First-principles data

Cu2Pd3Se4 (P21/c); PBEsol; bulk modulus B0 93 GPa
SnLa2N (R-3m); SevenNet-l3i5 (machine-learned potential); bulk modulus B0 79 GPa